Simulation summary

| Crystal | Space group | Theory | Result |
|---|---|---|---|
| C15 PuRu2 | - | r2SCAN | unit cell volume (Z = 8) 427.2 Å³ |
| PbScInCl6 | No. 149 | r²SCAN+rVV10 | unit cell volume (Z = 1) 275.0 Å³ |